r²SCAN+U predicts that K₂TlUBr₆ in C2/m has an electric field gradient V_zz at K of -0.82 ×10²¹ V/m², an asymmetry parameter η of the K EFG tensor of 0.65, a modulus of the potassium nuclear quadrupole coupling e²Qq/h of 1.19 MHz, a highest K NQR frequency of 0.638 MHz, an electric field gradient V_zz at Tl of -3.28 ×10²¹ V/m² and an asymmetry parameter η of the Tl EFG tensor of 0.65.

DFT (r2SCAN) predicts that IrPd₂Al₂ in Cmmm has an electric field gradient V_zz at Pd of 2.09 ×10²¹ V/m², an asymmetry parameter η of the Pd EFG tensor of 0.85, a modulus of the palladium nuclear quadrupole coupling e²Qq/h of 33.4 MHz, a highest Pd NQR frequency of 9.06 MHz and an electric field gradient V_zz at Al of -0.08 ×10²¹ V/m².

DFT (r2SCAN) gives Fe₃CoNi₂ in Cmmm an electric field gradient V_zz at Co of -0.15 ×10²¹ V/m², an asymmetry parameter η of the Co EFG tensor of 0.96, a modulus of the cobalt nuclear quadrupole coupling e²Qq/h of 1.54 MHz and a highest Co NQR frequency of 0.298 MHz.

DFT (r2SCAN) predicts that HoNiGa₄ in Cmcm has an electric field gradient V_zz at Ni of -1.72 ×10²¹ V/m², an asymmetry parameter η of the Ni EFG tensor of 0.35, a modulus of the nickel nuclear quadrupole coupling e²Qq/h of 6.73 MHz and a highest Ni NQR frequency of 3.43 MHz.

DFT (r2SCAN) predicts that CaAu₄InGa₂ in R3̄m has an electric field gradient V_zz at Ca of 0.31 ×10²¹ V/m², an asymmetry parameter η of the Ca EFG tensor of 0.00, a modulus of the calcium nuclear quadrupole coupling e²Qq/h of 0.302 MHz, a highest Ca NQR frequency of 0.065 MHz, an electric field gradient V_zz at In of 2.20 ×10²¹ V/m² and an asymmetry parameter η of the In EFG tensor of 0.00.

DFT (r2SCAN) gives Sc₂MoRh₉ in P4/mmm an electric field gradient V_zz at Sc of 0.44 ×10²¹ V/m², an asymmetry parameter η of the Sc EFG tensor of 0.00, a modulus of the scandium nuclear quadrupole coupling e²Qq/h of 2.33 MHz, a highest Sc NQR frequency of 0.499 MHz, an electric field gradient V_zz at Mo of -0.48 ×10²¹ V/m² and an asymmetry parameter η of the Mo EFG tensor of 0.00.

DFT (r2SCAN) gives Sr₃Zn₂Al₂ in Pbcm an electric field gradient V_zz at Zn of 5.40 ×10²¹ V/m², an asymmetry parameter η of the Zn EFG tensor of 0.31, a modulus of the zinc nuclear quadrupole coupling e²Qq/h of 15.9 MHz and a highest Zn NQR frequency of 4.70 MHz.

DFT (r2SCAN) predicts that Th6Mn23-type Hf₆Co₂₃ has an electric field gradient V_zz at Hf of 14.2 ×10²¹ V/m², an asymmetry parameter η of the Hf EFG tensor of 0.00, a modulus of the hafnium nuclear quadrupole coupling e²Qq/h of 1155 MHz and a highest Hf NQR frequency of 247 MHz.

r²SCAN+rVV10 predicts that LuSBr in Pmmn has an electric field gradient V_zz at Lu of -2.29 ×10²¹ V/m², an asymmetry parameter η of the Lu EFG tensor of 0.52, a modulus of the lutetium nuclear quadrupole coupling e²Qq/h of 193 MHz, a highest Lu NQR frequency of 40.3 MHz, an electric field gradient V_zz at S of 1.00 ×10²¹ V/m² and an asymmetry parameter η of the S EFG tensor of 0.61.

DFT (r2SCAN) gives LiTaO₂ in P6₃/mmc an electric field gradient V_zz at Li of 0.032 ×10²¹ V/m², an asymmetry parameter η of the Li EFG tensor of 0.00, a modulus of the lithium nuclear quadrupole coupling e²Qq/h of 0.031 MHz, a highest Li NQR frequency of 0.016 MHz, an electric field gradient V_zz at Ta of 14.8 ×10²¹ V/m² and an asymmetry parameter η of the Ta EFG tensor of 0.00.

DFT (r2SCAN) predicts that RhInSn₂ in Cmcm has an electric field gradient V_zz at Sn of 6.74 ×10²¹ V/m² and an asymmetry parameter η of the Sn EFG tensor of 0.20.

r²SCAN+rVV10 predicts that Tl₃Mn₂PuSe₆ in C2/m has an electric field gradient V_zz at Mn of 0.56 ×10²¹ V/m², an asymmetry parameter η of the Mn EFG tensor of 0.13, a modulus of the manganese nuclear quadrupole coupling e²Qq/h of 4.49 MHz and a highest Mn NQR frequency of 1.34 MHz.

r²SCAN+U predicts that LuFe₂O₄ in C2/m has an electric field gradient V_zz at Lu of 25.9 ×10²¹ V/m², an asymmetry parameter η of the Lu EFG tensor of 0.00, a modulus of the lutetium nuclear quadrupole coupling e²Qq/h of 2186 MHz, a highest Lu NQR frequency of 468 MHz, an electric field gradient V_zz at Fe of 7.29 ×10²¹ V/m² and an asymmetry parameter η of the Fe EFG tensor of 0.18.

DFT (r2SCAN) predicts that La2Au2SnSi in P3m1 has an electric field gradient V_zz at Sn of -2.48 ×10²¹ V/m², an asymmetry parameter η of the Sn EFG tensor of 0.00, an electric field gradient V_zz at Si of -2.48 ×10²¹ V/m² and an asymmetry parameter η of the Si EFG tensor of 0.00.

DFT (r2SCAN) predicts that SrYMgIn in P4mm has an electric field gradient V_zz at Sr of -2.79 ×10²¹ V/m², an asymmetry parameter η of the Sr EFG tensor of 0.00, a modulus of the strontium nuclear quadrupole coupling e²Qq/h of 20.6 MHz, a highest Sr NQR frequency of 3.43 MHz, an electric field gradient V_zz at Y of 4.93 ×10²¹ V/m² and an asymmetry parameter η of the Y EFG tensor of 0.00.

DFT (r2SCAN) gives K₂MoO₃S in C2/m an electric field gradient V_zz at Mo of 3.29 ×10²¹ V/m², an asymmetry parameter η of the Mo EFG tensor of 0.05, a modulus of the molybdenum nuclear quadrupole coupling e²Qq/h of 1.75 MHz, a highest Mo NQR frequency of 0.524 MHz, an electric field gradient V_zz at S of 4.75 ×10²¹ V/m² and an asymmetry parameter η of the S EFG tensor of 0.14.

r²SCAN+rVV10 predicts that TiNbTe₄ in C2/m has an electric field gradient V_zz at Ti of -3.54 ×10²¹ V/m², an asymmetry parameter η of the Ti EFG tensor of 0.16, a modulus of the titanium nuclear quadrupole coupling e²Qq/h of 21.2 MHz, a highest Ti NQR frequency of 4.52 MHz, an electric field gradient V_zz at Nb of -7.09 ×10²¹ V/m² and an asymmetry parameter η of the Nb EFG tensor of 0.15.

DFT (r2SCAN) predicts that MnGa₂S₄ in I4̄2m has an electric field gradient V_zz at Mn of -2.84 ×10²¹ V/m², an asymmetry parameter η of the Mn EFG tensor of 0.01, a modulus of the manganese nuclear quadrupole coupling e²Qq/h of 22.7 MHz, a highest Mn NQR frequency of 6.81 MHz, an electric field gradient V_zz at Ga of 0.47 ×10²¹ V/m² and an asymmetry parameter η of the Ga EFG tensor of 0.07.

r²SCAN+rVV10 predicts that C14H28MnN2O12S2 in P-1 has an electric field gradient V_zz at N of 2.36 ×10²¹ V/m², an asymmetry parameter η of the N EFG tensor of 0.15, a modulus of the nitrogen nuclear quadrupole coupling e²Qq/h of 1.17 MHz, a highest N NQR frequency of 0.919 MHz, an electric field gradient V_zz at Mn of 3.82 ×10²¹ V/m² and an asymmetry parameter η of the Mn EFG tensor of 0.25.

r²SCAN+U gives Li₄MnSiO₆ in C2 an electric field gradient V_zz at Mn of 1.30 ×10²¹ V/m², an asymmetry parameter η of the Mn EFG tensor of 0.01, a modulus of the manganese nuclear quadrupole coupling e²Qq/h of 10.4 MHz, a highest Mn NQR frequency of 3.12 MHz, an electric field gradient V_zz at Si of -0.34 ×10²¹ V/m² and an asymmetry parameter η of the Si EFG tensor of 0.52.

DFT (r2SCAN) gives UGa2 in P6/mmm an electric field gradient V_zz at Ga of -0.96 ×10²¹ V/m², an asymmetry parameter η of the Ga EFG tensor of 0.15, a modulus of the gallium nuclear quadrupole coupling e²Qq/h of 3.99 MHz and a highest Ga NQR frequency of 2.00 MHz.

DFT (r2SCAN) predicts that BaZr5N7 in Cmcm has an electric field gradient V_zz at Ba of -11.7 ×10²¹ V/m², an asymmetry parameter η of the Ba EFG tensor of 0.32, a modulus of the barium nuclear quadrupole coupling e²Qq/h of 66.7 MHz and a highest Ba NQR frequency of 33.9 MHz.

DFT (r2SCAN) gives K₄Au₈Ga in C2/m an electric field gradient V_zz at Ga of 8.52 ×10²¹ V/m², an asymmetry parameter η of the Ga EFG tensor of 0.32, a modulus of the gallium nuclear quadrupole coupling e²Qq/h of 35.2 MHz and a highest Ga NQR frequency of 17.9 MHz.

DFT (r2SCAN) predicts that Y₆As₃P₂Te in C2/m has an electric field gradient V_zz at P of -0.24 ×10²¹ V/m², an asymmetry parameter η of the P EFG tensor of 0.45, an electric field gradient V_zz at Te of -1.48 ×10²¹ V/m² and an asymmetry parameter η of the Te EFG tensor of 0.94.

DFT (r2SCAN) gives Hf₂NbCo in P4/mmm an electric field gradient V_zz at Hf of 1.48 ×10²¹ V/m², an asymmetry parameter η of the Hf EFG tensor of 0.00, a modulus of the hafnium nuclear quadrupole coupling e²Qq/h of 121 MHz, a highest Hf NQR frequency of 25.9 MHz, an electric field gradient V_zz at Nb of 0.42 ×10²¹ V/m² and an asymmetry parameter η of the Nb EFG tensor of 0.00.

r²SCAN+rVV10 predicts that Ba₂SbSe₃ in Immm has an electric field gradient V_zz at Ba of 3.50 ×10²¹ V/m², an asymmetry parameter η of the Ba EFG tensor of 0.07, a modulus of the barium nuclear quadrupole coupling e²Qq/h of 20.0 MHz, a highest Ba NQR frequency of 9.99 MHz, an electric field gradient V_zz at Sb of -26.0 ×10²¹ V/m² and an asymmetry parameter η of the Sb EFG tensor of 0.45.

r²SCAN+rVV10 gives SbPO4 in P21/m an electric field gradient V_zz at Sb of -34.8 ×10²¹ V/m², an asymmetry parameter η of the Sb EFG tensor of 0.01, a modulus of the antimony nuclear quadrupole coupling e²Qq/h of 456 MHz, a highest Sb NQR frequency of 137 MHz, an electric field gradient V_zz at P of 2.07 ×10²¹ V/m² and an asymmetry parameter η of the P EFG tensor of 0.47.

DFT (r2SCAN) predicts that 4H-BaRuO3 in P63/mmc has an electric field gradient V_zz at Ru of 3.52 ×10²¹ V/m², an asymmetry parameter η of the Ru EFG tensor of 0.00, a modulus of the ruthenium nuclear quadrupole coupling e²Qq/h of 39.1 MHz and a highest Ru NQR frequency of 11.7 MHz.

DFT (r2SCAN) predicts that Sr3SiP4 in Pnma has an electric field gradient V_zz at Si of -3.23 ×10²¹ V/m² and an asymmetry parameter η of the Si EFG tensor of 0.63.

r²SCAN+rVV10 predicts that LaY₂Te₄ in Cmcm has an electric field gradient V_zz at La of 11.6 ×10²¹ V/m², an asymmetry parameter η of the La EFG tensor of 0.87, a modulus of the lanthanum nuclear quadrupole coupling e²Qq/h of 57.6 MHz, a highest La NQR frequency of 11.3 MHz, an electric field gradient V_zz at Y of -1.13 ×10²¹ V/m² and an asymmetry parameter η of the Y EFG tensor of 0.15.

DFT (r2SCAN) predicts that Ra4AcIr3O12 in C2/m has an electric field gradient V_zz at Ac of -20.5 ×10²¹ V/m² and an asymmetry parameter η of the Ac EFG tensor of 0.25.

r²SCAN+U predicts that CsPbMoF₆ in Imma has an electric field gradient V_zz at Mo of 9.80 ×10²¹ V/m², an asymmetry parameter η of the Mo EFG tensor of 0.06, a modulus of the molybdenum nuclear quadrupole coupling e²Qq/h of 5.21 MHz and a highest Mo NQR frequency of 1.56 MHz.